Calculated properties

HSE06 + spin-orbit coupling predicts that electrons in Hf2FePdSb2 (space group I-42d) has a thermoelectric power at 300 K and a carrier density of 1e+18 cm⁻³ of -524 μV/K, a thermoelectric power at 300 K and a carrier density of 1e+19 cm⁻³ of -328 μV/K, a thermoelectric power at 300 K and a carrier density of 1e+20 cm⁻³ of -149 μV/K and a thermoelectric power at 300 K and a carrier density of 1e+21 cm⁻³ of -54 μV/K.
HSE06 + spin-orbit coupling gives positive charge carriers (holes) in RbZnBP$_{2}$O$_{8}$ (space group P-1) (remark: The holes are so heavy that they may hop rather than move in bands, which the calculation assumes) a thermoelectric power at 300 K and a carrier density of 1e+18 cm⁻³ of 783 μV/K, a thermoelectric power at 300 K and a carrier density of 1e+19 cm⁻³ of 585 μV/K, a thermoelectric power at 300 K and a carrier density of 1e+20 cm⁻³ of 386 μV/K and a thermoelectric power at 300 K and a carrier density of 1e+21 cm⁻³ of 190 μV/K.
r²SCAN + spin-orbit coupling gives CB electrons in C$_{6}$H$_{12}$Li$_{2}$O$_{12}$S$_{2}$ (space group P-1) (remark: The electrons are so heavy that they may hop rather than move in bands, which the calculation assumes) a thermoelectric power at 300 K and a carrier density of 1e+18 cm⁻³ of -724 μV/K, a thermoelectric power at 300 K and a carrier density of 1e+19 cm⁻³ of -525 μV/K, a thermoelectric power at 300 K and a carrier density of 1e+20 cm⁻³ of -327 μV/K and a thermoelectric power at 300 K and a carrier density of 1e+21 cm⁻³ of -126 μV/K.
HSE06 + spin-orbit coupling predicts that positive charge carriers (holes) in HgGa$_{2}$Se$_{2}$ (space group R-3m) has a thermoelectric power at 300 K and a carrier density of 1e+18 cm⁻³ of 468 μV/K, a thermoelectric power at 300 K and a carrier density of 1e+19 cm⁻³ of 273 μV/K, a thermoelectric power at 300 K and a carrier density of 1e+20 cm⁻³ of 105 μV/K and a thermoelectric power at 300 K and a carrier density of 1e+21 cm⁻³ of 50 μV/K.
r²SCAN + spin-orbit coupling predicts that CB electrons in PbFCl-type ZrOS has a thermoelectric power at 300 K and a carrier density of 1e+18 cm⁻³ of -395 μV/K, a thermoelectric power at 300 K and a carrier density of 1e+19 cm⁻³ of -205 μV/K and a thermoelectric power at 300 K and a carrier density of 1e+20 cm⁻³ of -64 μV/K.
r²SCAN + spin-orbit coupling gives positive charge carriers (holes) in BiMgTeO$_{6}$ (space group P-31c) (remark: The undoped crystal's own electrons and holes change the coefficient by 10 μV/K or more up to 10²¹ per cm³ at 300 K, up to 10²¹ at 600 K and up to 10²¹ at 900 K, and the second set's often at heavier doping and lower temperature too. Those values hang on the overlap, and on giving electrons and holes the same relaxation time. r2SCAN can close a real gap. HSE06 gives these bands no gap) a thermoelectric power at 300 K and a carrier density of 1e+18 cm⁻³ of 4 μV/K, a thermoelectric power at 300 K and a carrier density of 1e+19 cm⁻³ of 4 μV/K, a thermoelectric power at 300 K and a carrier density of 1e+20 cm⁻³ of 7 μV/K and a thermoelectric power at 300 K and a carrier density of 1e+21 cm⁻³ of 25 μV/K.
r²SCAN + spin-orbit coupling predicts that electrons in Na2Pd(SeO4)2 (space group P-1) (remark: The electrons are so heavy that they may hop rather than move in bands, which the calculation assumes) has a thermoelectric power at 300 K and a carrier density of 1e+18 cm⁻³ of -747 μV/K, a thermoelectric power at 300 K and a carrier density of 1e+19 cm⁻³ of -549 μV/K, a thermoelectric power at 300 K and a carrier density of 1e+20 cm⁻³ of -351 μV/K and a thermoelectric power at 300 K and a carrier density of 1e+21 cm⁻³ of -157 μV/K.
HSE06 + spin-orbit coupling gives positive charge carriers (holes) in α-Sr$_{2}$V$_{2}$O$_{7}$ (remark: The holes are so heavy that they may hop rather than move in bands, which the calculation assumes) a thermoelectric power at 300 K and a carrier density of 1e+18 cm⁻³ of 752 μV/K, a thermoelectric power at 300 K and a carrier density of 1e+19 cm⁻³ of 554 μV/K, a thermoelectric power at 300 K and a carrier density of 1e+20 cm⁻³ of 356 μV/K and a thermoelectric power at 300 K and a carrier density of 1e+21 cm⁻³ of 170 μV/K.